First-principles data

## NbWSi (Fmmm), on the lattice of HfWSi
DFT-r2SCAN results
electron-phonon coupling strength λ: 0.948
electron MFP at room temperature: 2.005 nm

## B4 V1 Zr1 (#71), lattice fixed to that of TaVB$_4$
DFT-r2SCAN results
electron-phonon coupling strength λ: 0.267
electron MFP at room temperature: 12.87 nm